Computed values

formula, space group, method, remark, result, experimental value
amorphous Ti51Al31Nb18 oxide, -, r2SCAN+rVV10, a learned potential made the glass, phonon contribution to the entropy at 300 K 1.94 k_B per atom; energy of zero-point motion 79.1 meV atom⁻¹, -
Ti₂Mn₃Al, Cmmm, PBEsol+DMFT, -, Sommerfeld parameter γ 67.38 mJ/(mol K²), -
YCoMnO₅, C2/c, "PET-OMat, harmonic, on a structure that the potential relaxed and DFT didn't", -, MLIP ratio of the top to the bottom of the first phonon gap (1 if gapless) 1.03; zero-point vibrational energy (ZPVE) from a machine-learning interatomic potential 72.4 meV atom⁻¹; vibrational entropy at 298 K by a learned potential 130.4 J/(mol K), -
BiMgIO6, P312, DFT-r2SCAN, -, molar heat capacity at constant volume at 50 K 29.7 J/(mol K); molar heat capacity at constant volume at 100 K 67.5 J/(mol K); molar heat capacity at constant volume at 200 K 130.5 J/(mol K); molar heat capacity at constant volume at 298 K 167.4 J/(mol K); molar heat capacity at constant volume at 600 K 207.0 J/(mol K); molar heat capacity at constant volume at 1000 K 217.8 J/(mol K), -
alpha-titanium (Ti), -, PBEsol+DMFT, -, Sommerfeld parameter γ 2.660 mJ/(mol K²), "Sommerfeld coefficient 3.3 mJ/(mol K²) (α, A3)"
W₂Ir₃Co₃, P6̄m2, PBEsol+DMFT, -, Sommerfeld parameter γ 25.272 mJ/(mol K²), -
a-Hf₀.₆₈Al₀.₁₇Si₀.₁₅O₀.₇₇N₀.₇₇, -, r2SCAN+rVV10, a learned potential made the glass, phonon contribution to the entropy at 300 K 2.19 k_B per atom; energy of zero-point motion 77.6 meV atom⁻¹, -
VMn₄Ru, C2, DFT-r2SCAN, -, energy above hull (E_hull) 253 meV atom⁻¹; atomisation energy per atom 3.90 eV/atom; electronic DOS g(E_F) 0.91 per eV per atom; Sommerfeld parameter γ from the bare DOS at E_F 12.90 mJ/(mol K²); volumetric mass density 7.54 g/cc, -
InGaAlN3, Cm, DFT-PBEsol, -, lowest ω_opt(Γ) (< 0 if imaginary) 135.1 cm^-1; α_V/3 (300 K) 3.574 ×10⁻⁶ K⁻¹; mean Gruneisen parameter ⟨γ⟩ (300 K) 0.774; constant-pressure heat capacity (Cp) at 300 K 106.14 J/(mol K); S(298.15 K) 100.62 J/(mol K), -
Cu₄Te₅Se, Pmmn, DFT-r2SCAN, -, energy above hull (E_hull) 84 meV atom⁻¹; atomisation energy per atom 2.96 eV/atom; electronic DOS g(E_F) 0.58 per eV per atom; Sommerfeld parameter γ from the bare DOS at E_F 13.7 mJ/(mol K²); volumetric mass density 6.72 g/cc; formation energy with SOC -0.011 eV/atom, -
NiSiF6, R-3, r2SCAN+U, -, phonon contribution to the entropy (T = 50 K) 7.2 J/(mol K); phonon contribution to the entropy (T = 100 K) 32.0 J/(mol K); phonon contribution to the entropy (T = 200 K) 91.2 J/(mol K); phonon contribution to the entropy (T = 298 K) 144.0 J/(mol K); phonon contribution to the entropy (T = 600 K) 261.6 J/(mol K); phonon contribution to the entropy (T = 1000 K) 358.4 J/(mol K), -
Lu₃RuO₇, Amm2, DFT-r2SCAN, -, molar heat capacity at constant volume at 50 K 43 J/(mol K); molar heat capacity at constant volume at 100 K 98 J/(mol K); molar heat capacity at constant volume at 200 K 175 J/(mol K); molar heat capacity at constant volume at 298 K 216 J/(mol K); molar heat capacity at constant volume at 600 K 256 J/(mol K); molar heat capacity at constant volume at 1000 K 267 J/(mol K), -